spinel ZnGa$_2$O$_4$ was studied in r²SCAN+rVV10, where its unit cell volume equals 576.2 Å³ and its number of formula units Z equals 8. Within r²SCAN, TaCu$_3$ in P6$_3$/mmc is found to have a unit cell volume (8 atoms) of 105.3 Å³. HfZrC2 in P4/mmm was studied in PBE, where its unit cell volume (4 atoms) equals 51.26 Å³. Within r²SCAN, Sc$_6$In$_2$CN in P4/mmm is found to have a unit cell volume of 183.1 Å³ and a number of atoms in the cell of 10. RhGeTe$_4$ in C2/m was studied in r²SCAN+rVV10, where its unit cell volume (Z = 2) equals 306.5 Å³. Within r²SCAN, CaAlGa$_3$ in I-4m2 is found to have a unit cell volume of 198.1 Å³ and a number of atoms in the cell of 10. Within PBEsol, Ag$_7$Cu$_2$ in I4/mmm is found to have a unit cell volume (Z = 2) of 278.5 Å³. Gd$_2$SbO$_2$ in I4/mmm was studied in PBEsol, where its unit cell volume equals 196.1 Å³ and its number of atoms in the cell equals 10. Rh3P2 in P-4m2 was studied in r²SCAN+SOC, where its unit cell volume equals 69.45 Å³ and its number of atoms in the cell equals 5. orthorhombic LaScO$_3$ in Pnma was studied in r²SCAN+D3(BJ), where its unit cell volume (Z = 4) equals 263.9 Å³. Ti$_5$Fe$_2$GaC$_5$ in P4/mmm was studied in PBEsol, where its unit cell volume equals 136.4 Å³, its number of atoms in the cell equals 13 and its volume per atom equals 10.49 Å³. Within SCAN, Bi$_3$AsSe$_3$ in R3m is found to have a unit cell volume (hexagonal axes) of 685.3 Å³ and a number of formula units Z of 3. Within Hartree-Fock, BiScO$_3$ in R3c (remark: doubtful) is found to have a unit cell volume (hexagonal axes) of 460.7 Å³ and a number of atoms in the cell of 30. Within r²SCAN, C14 Laves phase ScTc$_2$ in P6$_3$/mmc is found to have a unit cell volume (Z = 4) of 201.1 Å³. Within PET-OMAD-S (machine-learned potential), Ni$_3$O$_4$ in Cmmm is found to have a unit cell volume of 129.9 Å³, a number of atoms in the cell of 14 and a volume per atom of 9.277 Å³. Within rigid-ion Morse (force field), Mg5ZnO6 in C2/m is found to have a unit cell volume of 226.7 Å³, a number of atoms in the cell of 24 and a volume per atom of 9.448 Å³.